According to HSE06, a random alloy of Zn0.25Mg0.75TiO3 in R-3 has a calculated energy band gap of 5.06 eV. At the HSE06 level, O₂₁Rb₂Si₁₀ in P1̄ shows a calculated energy band gap of 6.32 eV. According to r2SCAN+U, F₇Fe₄O in Cm has a calculated energy band gap of 1.26 eV. At the HSE06 level, the (1 0 0) BaCaZn surface in P4/nmm (9.6 Å thick) shows a calculated energy band gap of 0.00 eV.